Calculated properties

compound & space group & method & result \\
\hline
Zn$_{9}$Pd$_{2}$Ca & No. 191 & r2SCAN meta-GGA & field gradient Vzz (Ca) 2.43 ×10²¹ V/m²; field gradient's asymmetry (Ca) 0.00; quadrupole coupling size (Ca) 2.40 MHz; highest NQR line (Ca) 0.514 MHz; field gradient Vzz (Pd) 2.12 ×10²¹ V/m²; field gradient's asymmetry (Pd) 0.00 \\
Zr3Ni & P4/mmm & r2SCAN meta-GGA & field gradient Vzz (Ni) -0.70 ×10²¹ V/m²; field gradient's asymmetry (Ni) 0.00; quadrupole coupling size (Ni) 2.73 MHz; highest NQR line (Ni) 1.37 MHz \\
Pd8Cu2In & C2/m & r2SCAN meta-GGA & field gradient Vzz (Cu) -0.69 ×10²¹ V/m²; field gradient's asymmetry (Cu) 0.42; quadrupole coupling size (Cu) 3.69 MHz; highest NQR line (Cu) 1.90 MHz; field gradient Vzz (In) 2.09 ×10²¹ V/m²; field gradient's asymmetry (In) 0.46 \\
Ga$_{2}$Y$_{6}$S & No. 14 & r2SCAN meta-GGA & field gradient Vzz (Ga) -5.26 ×10²¹ V/m²; field gradient's asymmetry (Ga) 0.67; quadrupole coupling size (Ga) 21.7 MHz; highest NQR line (Ga) 11.7 MHz; field gradient Vzz (S) -1.67 ×10²¹ V/m²; field gradient's asymmetry (S) 0.67 \\
ThRb$_{2}$TeO$_{6}$ & No. 225 & r2SCAN meta-GGA & field gradient Vzz (Rb) 0.00 ×10²¹ V/m²; field gradient Vzz (Th) 0.00 ×10²¹ V/m²; field gradient Vzz (Te) 0.00 ×10²¹ V/m²; field gradient Vzz (O) 11.2 ×10²¹ V/m²; field gradient's asymmetry (O) 0.00; quadrupole coupling size (O) 6.96 MHz \\
shandite-type Pb$_{2}$Pd$_{3}$S$_{2}$ & - & r2SCAN meta-GGA & field gradient Vzz (S) 0.40 ×10²¹ V/m²; field gradient's asymmetry (S) 0.00; quadrupole coupling size (S) 0.665 MHz; highest NQR line (S) 0.333 MHz \\
VMn$_{3}$Cl$_{8}$ & No. 166 & r2SCAN+U+rVV10 & field gradient Vzz (Mn) 0.81 ×10²¹ V/m²; field gradient's asymmetry (Mn) 0.14; quadrupole coupling size (Mn) 6.43 MHz; highest NQR line (Mn) 1.92 MHz; field gradient Vzz (V) -0.006 ×10²¹ V/m²; field gradient's asymmetry (V) 0.00 \\
Al$_{3}$Au$_{4}$La$_{2}$Si & No. 115 & r2SCAN meta-GGA & field gradient Vzz (La) 5.29 ×10²¹ V/m²; field gradient's asymmetry (La) 0.71; quadrupole coupling size (La) 26.3 MHz; highest NQR line (La) 5.34 MHz; field gradient Vzz (Si) -2.10 ×10²¹ V/m²; field gradient's asymmetry (Si) 0.00 \\
RbTlSiSe2S & C2/m & r2SCAN+rVV10 & field gradient Vzz (Si) 2.13 ×10²¹ V/m²; field gradient's asymmetry (Si) 0.89; field gradient Vzz (S) -11.6 ×10²¹ V/m²; field gradient's asymmetry (S) 0.66; quadrupole coupling size (S) 19.5 MHz; highest NQR line (S) 10.4 MHz \\
Rh$_{5}$Ti$_{2}$Si & No. 55 & r2SCAN meta-GGA & field gradient Vzz (Ti) -1.22 ×10²¹ V/m²; field gradient's asymmetry (Ti) 0.12; quadrupole coupling size (Ti) 7.29 MHz; highest NQR line (Ti) 1.56 MHz; field gradient Vzz (Si) 2.70 ×10²¹ V/m²; field gradient's asymmetry (Si) 0.39 \\
Cu$_{15}$Pd$_{2}$Sr$_{2}$ & No. 166 & r2SCAN meta-GGA & field gradient Vzz (Sr) 1.07 ×10²¹ V/m²; field gradient's asymmetry (Sr) 0.00; quadrupole coupling size (Sr) 7.91 MHz; highest NQR line (Sr) 1.32 MHz; field gradient Vzz (Pd) 4.02 ×10²¹ V/m²; field gradient's asymmetry (Pd) 0.00 \\
EuFrSiS$_{4}$ & No. 19 & r2SCAN+rVV10 & field gradient Vzz (Fr) 15.9 ×10²¹ V/m²; field gradient's asymmetry (Fr) 0.34; field gradient Vzz (Si) -0.90 ×10²¹ V/m²; field gradient's asymmetry (Si) 0.52 \\